When K2MgCdAs2 [P-4m2] is calculated with DFT (PBEsol), the conventional cell volume (6 atoms) is 159.3 Å³.
We ran revPBE on hexagonal YMnO<sub>3</sub> [P6<sub>3</sub>cm, hexagonal] and found that its conventional cell volume is 384.6 Å³, its number of atoms in the cell is 30 and its volume per atom is 12.82 Å³.
We ran HSE06+D3 on AgNCO [P21/m] and found that its conventional cell volume is 128.2 Å³ and its number of formula units Z is 2.
When monoclinic K<sub>2</sub>Sn<sub>2</sub>S<sub>5</sub> [C2/c, monoclinic] is calculated with PBE+D3, the conventional cell volume is 939.6 Å³ and the number of atoms in the cell is 36.
When trigonal Hf<sub>2</sub>SnNbSe<sub>8</sub> [P3m1, trigonal] is calculated with r²SCAN+rVV10, the conventional cell volume is 296.5 Å³ and the number of formula units Z is 1.
When Ca2Pd3Ga [R-3m] is calculated with DFT (PBEsol), the conventional cell volume (hexagonal axes, 18 atoms) is 329.3 Å³.
We ran DFT (PBEsol) on orthorhombic ZrTaMo<sub>4</sub> [Cmmm, orthorhombic] and found that its conventional cell volume (12 atoms) is 198.0 Å³.
When orthorhombic Y<sub>4</sub>AsTe<sub>3</sub> [Cmmm, orthorhombic] is calculated with DFT (r2SCAN), the conventional cell volume (Z = 2) is 453.0 Å³.
When trigonal W<sub>2</sub>VSnSe<sub>8</sub> [P3m1, trigonal] is calculated with r²SCAN+rVV10, the conventional cell volume (12 atoms) is 267.2 Å³.
We ran r²SCAN+rVV10 on tetragonal Tb<sub>4</sub>As<sub>3</sub>Se [I4/mmm, tetragonal] and found that its conventional cell volume is 388.6 Å³, its number of atoms in the cell is 16 and its volume per atom is 24.29 Å³.
We ran r²SCAN+U on triclinic Na<sub>3</sub>Mn<sub>2</sub>Sb<sub>3</sub>O<sub>12</sub> [P1, triclinic] and found that its conventional cell volume (20 atoms) is 241.8 Å³.
We ran DFT (r2SCAN) on monoclinic Ag<sub>2</sub>HgSiOTe<sub>3</sub> [Cm, monoclinic] and found that its conventional cell volume (16 atoms) is 454.2 Å³.